Simulation summary

LaRuGeF (space group P4/nmm) was studied in r2SCAN meta-GGA, where its unscreened intraband plasma energy equals 2.24 eV, its smallest principal value of unscreened ħω_p equals 1.15 eV, its first (lowest) plasmon energy equals 3.31 eV, its photon-energy span of the clear window above the plasmon equals 0.00 eV, its total solar absorptance of an opaque surface equals 58 % and its visible light transmission (VLT) through a 10 nm film equals 38 %.
Se on Zn's site in CdZn3Se4 (space group Amm2) (site 4e at 0.5 0.25 0.25) was studied in r2SCAN+rVV10 with HSE06 band edges (remark: further charges may be stable), where its (+/2+) CTL above the VBM equals 0.10 eV, its (+/2+) CTL below the CBM equals 1.93 eV, its (0/+) CTL above the VBM equals 0.40 eV, its (0/+) CTL below the CBM equals 1.63 eV, its (2−/0) CTL above the VBM equals 1.57 eV and its (2−/0) CTL below the CBM equals 0.46 eV.